Ca₂PdAg intermetallic (P4/mmm); r2SCAN; plasma frequency 5.42 eV; rms Fermi velocity ⟨v_F²⟩^(1/2) 7.87 ×10⁵ m/s; λ × ρ_0 14.9 ×10⁻¹⁶ Ω m²; minimum plasma frequency 5.37 eV; max. plasma freq. 5.52 eV; resistivity–mean free path product along the best axis 14.7 ×10⁻¹⁶ Ω m²
tetraboron carbide (Cm); r2SCAN (remark: signs depend on the cell's orientation); piezoelectric coefficient d31 -0.1 pC/N; piezoelectric coefficient d32 0.3 pC/N; piezoelectric coefficient d33 0.1 pC/N; piezoelectric coefficient d35 -0.6 pC/N
Ba8Mg2In (Immm); r2SCAN; nearest-neighbour bond length d(Ba–Mg) 3.74 Å; Ba–Ba nearest-neighbor distance 3.80 Å; nearest-neighbour bond length d(Ba–In) 3.91 Å
LiBH₃ (C2/m); r2SCAN+rVV10; formation energy from the elements -0.38 eV/atom
Ni₂FeGa intermetallic (P4/mmm); r2SCAN; Re ε_r at 633 nm wavelength -2.2; ε″(633 nm) 24
Cu3Au-type TiIr₃, 2 GPa; LDA; C44 269.2 GPa; ν_H 0.263; speed of sound (longitudinal, polycrystalline) 5.723 km/s; transverse wave speed c_T in a polycrystalline solid 3.245 km/s; Debye temperature (elastic) 448.4 K
InAlCl4 (Pnma); r2SCAN+rVV10; m_e* 1.10 mₑ
K₄SrSi₃O₉ (Ama2); r2SCAN; formation energy from the elements -2.77 eV/atom